Computed values

Formula; Symmetry; System; Theory; Remark; Result
rhombohedral MgLaAu4Zn2; R-3m; -; OFR2; -; near-Fermi-level density of states (DOS, window half-width ≈ 0.2 eV) 0.422 states/eV per atom
La2Ni4PtGe3; P-4m2; -; r²SCAN; -; "intraband plasma frequency 4.00 eV; Fermi-surface rms average of vF 3.91 ×10⁵ m/s; product of resistivity and mean free path 12.8 ×10⁻¹⁶ Ω m²; min. plasma freq. 2.17 eV; max. plasma freq. 4.66 eV; figure of merit ρλ along the optimal transport axis 9.56 ×10⁻¹⁶ Ω m²"
M-type LuTaO4; C2/c; uniaxial strain ∥ [001]: -1.5%, transverse dimensions constant; HISS; -; calculated band gap 6.56 eV
amorphous Ti50Hf33Al17 oxide; -; -; r2SCAN+rVV10; "a learned potential made the glass; this method failed its lab check; its conductivities tend to be low"; "thermal conductivity (Allen-Feldman, 100 K) 0.430 W/mK; thermal conductivity (Allen-Feldman, 150 K) 0.647 W/mK; thermal conductivity (Allen-Feldman, 200 K) 0.814 W/mK; thermal conductivity (Allen-Feldman, 250 K) 0.937 W/mK; thermal conductivity (Allen-Feldman, 400 K) 1.14 W/mK; thermal conductivity (Allen-Feldman, 500 K) 1.20 W/mK"
orthorhombic MgIr; Cmmm; -; r²SCAN; -; "mean Bader charge on magnesium atoms 1.61 e; mean Bader charge on iridium atoms -1.61 e"
AgCuHgSiSe4; I-4; -; r²SCAN; -; "average phonon frequency of the Ag atoms 76 cm⁻¹; average phonon frequency of the Cu atoms 116 cm⁻¹; average phonon frequency of the Hg atoms 53 cm⁻¹; average phonon frequency of the Si atoms 341 cm⁻¹; average phonon frequency of the Se atoms 152 cm⁻¹"
Ca3Au2In9; Immm; -; r²SCAN; -; formation energy -0.45 eV/atom
tetragonal PrSCl; P4/nmm; +3.6% shear, axes [110] and [001]; r²SCAN; -; "largest local magnetic moment (spin contribution) 1.870 Bohr magnetons; shear stress component 1.130 GPa"
orthorhombic ScZr3; Pmm2; lattice parameters set to YZr3 values; rMS-RPBEl; -; calculated band gap 0.00 eV
orthorhombic BaNiF4; Cmc21; -; r2SCAN+U with the gap of HSE06, with independent particles; -; "optical constant k of the film at 248 nm 0.00; film n at 248 nm 1.63"
rhombohedral ZrNb3C4; R-3m; -; r²SCAN; -; "absorption cross section per unit volume of a small sphere in water from 400 to 700 nm 17 μm²/μm³; absorption cross section per unit volume of a small sphere in water from 700 to 1350 nm 8.0 μm²/μm³"
Ag3Sn2Si3P6; I-43m; Ge on P's site; r2SCAN with HSE06 band edges; -; "(0/1-) CTL above the VBM 0.02 eV; (0/1-) CTL below the CBM 0.49 eV"
tetragonal Nb9Pt4Ga; I4/mcm; -; r²SCAN; -; "absorption cross section per unit volume of a small sphere in water from 400 to 700 nm 11 μm²/μm³; absorption cross section per unit volume of a small sphere in water from 700 to 1350 nm 3.5 μm²/μm³"
tetragonal Hf3PdPt12; P4/mmm; -; r²SCAN; -; resistivity–mean free path product along the worst axis 37.7 ×10⁻¹⁶ Ω m²
monoclinic SrCuAs2O7; P21/c; -; r2SCAN+U; -; "E_above_hull 0.0 meV atom⁻¹; mass density 4.60 g cm⁻³"
orthorhombic La2ScSbO7; Imma; calculated at 600 K; r²SCAN; -; "κph ∥ a 1.8 W/mK; phonon thermal conductivity along b 2.3 W/mK; LTC along the c-axis 1.8 W/mK"
Mg3Nb6O11; P-3m1; -; Boltzmann equation in r2SCAN; -; "fraction of the phonon thermal conductivity carried by interband tunneling at 300 K (r2SCAN BTE) 1.81 %; κL anisotropy (max/min) at 300 K from the r²SCAN phonon BTE 1.22; minimum over directions of the lattice thermal conductivity κl at 300 K from r2SCAN Boltzmann transport 15.84 W/mK; mean relative phonon linewidth at 300 K (BTE, r2SCAN) 0.74 %; orientationally averaged κ_lat at 300 K from r2SCAN 18.1 W/mK"
tetragonal CaGe3; I4/mmm; -; r²SCAN; -; "absorption cross section per unit volume of a small sphere in water from 400 to 700 nm 13 μm²/μm³; absorption cross section per unit volume of a small sphere in water from 700 to 1350 nm 3.0 μm²/μm³"
rhombohedral Na3CoIn3O8; R-3m; -; r2SCAN+U; -; volume per atom 12.5 Å^3/atom
PtAu4H; R-3m; -; r2SCAN+D4; -; total magnetic moment per atom 0.00 μB/atom
monoclinic GaAlP2; P21/m; (001)-oriented surface, 12.9-Å-thick slab; GGA-PBEsol; -; conduction band minimum below the vacuum level 4.00 eV
Ti4P3 on Si(001); -; -; r2SCAN with HSE06 band edges; this method failed its lab check; "n-SBH 0.35 eV; p-SBH 0.77 eV"
tetragonal In2AlNAs2; I-4m2; +1% (001) biaxial strain; MS1; -; calculated band gap 0.00 eV
tetragonal Ba2Ca2BiPO; I4mm; calculated at 600 K; r2SCAN+rVV10; -; "median mean free path of heat carriers 17 nm; κ-weighted median phonon speed 2.2 km s⁻¹; κ-weighted median phonon relaxation time 8.3 ps"